r2SCAN run on BaAg₂Al₃ (112̄0) surface in P6/mmm, No. 191 finished: work function = 3.63 eV
r2SCAN run on Mg₁₂Cu₂Zn₇ (21̄1̄1) surface in P3̄, No. 147 finished: work function = 3.92 eV